Computed values

At the PET-OMat-S (machine-learned potential) level, Fe2PtNi5 [P4/mmm] shows a volume of the unit cell (Z = 1) of 93.73 Å³.
According to PET-OMat-S (machine-learned potential), YAl2N3 [P2_1/m] has a volume of the unit cell (12 atoms) of 131.1 Å³ and a volume per atom of 10.93 Å³.
At the PBEsol level, HfTi3N5 [Cmcm] shows a volume of the unit cell of 358.6 Å³, a number of atoms in the cell of 36 and a volume per atom of 9.960 Å³.
At the r2SCAN level, Ti4S7Te [R3m] shows a volume of the unit cell (hexagonal axes) of 747.1 Å³ and a number of atoms in the cell of 36.
According to r2SCAN, lanthanum hafnium oxide [C2/m] has a volume of the unit cell (22 atoms) of 394.8 Å³ and a volume per atom of 17.94 Å³.
According to PET-MAD-S 1.6 (machine-learned potential), In2Te [R-3m] has a volume of the unit cell (hexagonal axes, Z = 6) of 567.8 Å³.
According to HSE06, stannic oxide [Fd-3m] has a volume of the unit cell (48 atoms) of 712.5 Å³ and a volume per atom of 14.84 Å³.
At the r2SCAN level, Mg3CdZn2Se6 [Cm] shows a volume of the unit cell (24 atoms) of 610.7 Å³.
At the r2SCAN level, magnesium dichloride [I-42d] shows a volume of the unit cell (Z = 4) of 346.3 Å³.
At the PBEsol level, Ca2Cu3O5 [Immm] shows a volume of the unit cell of 222.1 Å³ and a number of atoms in the cell of 20.
At the rSCAN level, MgPbSnTe3 [P3m1] shows a volume of the unit cell (6 atoms) of 187.9 Å³.
At the PBEsol level, ScInN2 [P4/mmm] shows a volume of the unit cell of 47.62 Å³ and a number of atoms in the cell of 4.
At the PET-OMat-S (machine-learned potential) level, TiCoRhSi [Cmmm] shows a volume of the unit cell (Z = 8) of 411.4 Å³ and a volume per atom of 12.85 Å³.
At the PET-OMat-S (machine-learned potential) level, MgHgZn2S3Se [Cm] shows a volume of the unit cell of 374.3 Å³, a number of formula units Z of 2 and a volume per atom of 23.39 Å³.
According to PBE, Sc6RuSb2 [P-62m] has a volume of the unit cell of 201.9 Å³, a number of atoms in the cell of 9 and a volume per atom of 22.43 Å³.
According to PBE, In5As3Sb2 [C2] has a volume of the unit cell of 644.8 Å³, a number of formula units Z of 2 and a volume per atom of 32.24 Å³.
At the MACE-MPA-0 (machine-learned potential) level, Zr3CoPtNiAl3 [P-6] shows a volume of the unit cell of 149.3 Å³ and a number of formula units Z of 1.
At the PET-OMAD-S (machine-learned potential) level, YAl2Sc4N7 [C2/m] shows a volume of the unit cell of 304.7 Å³ and a number of atoms in the cell of 28.
According to PBEsol, ZrNiSi4 [R-3m] has a volume of the unit cell (hexagonal axes, 18 atoms) of 277.4 Å³ and a volume per atom of 15.41 Å³.
At the r2SCAN level, ScAlW3O12 [P2_13] shows a volume of the unit cell (68 atoms) of 1192 Å³ and a volume per atom of 17.53 Å³.
According to PBEsol, Ag2CuAu9 [C2/m] has a volume of the unit cell (Z = 2) of 396.6 Å³ and a volume per atom of 16.52 Å³.
According to LDA, ScZn3GaSe6 [R3m] has a volume of the unit cell (hexagonal axes) of 743.1 Å³ and a number of formula units Z of 3.
According to rev-vdW-DF2, Pd2CdZn6 [P-62m] has a volume of the unit cell (9 atoms) of 138.6 Å³ and a volume per atom of 15.40 Å³.
At the r2SCAN level, BaLaNS [Pca21] shows a volume of the unit cell (Z = 4) of 452.2 Å³.